Computed values

crystal & space group & theory & energy above the ground-state hull [meV per atom] & E_coh [eV/atom] & density of states at the Fermi level [per eV per atom] & unrenormalized Sommerfeld coefficient γ_0 [mJ/(mol K²)] & volumetric mass density [g/cm3] & lab value \\
\hline
V32N3 & P2/m & DFT-r2SCAN & 6 & 4.97 & 1.09 & 89.9 & 6.30 & V16N1.5 (alloy, tetragonal, P42/mnm): density = 6 g/cm³ (X-ray density, X-ray diffraction) \\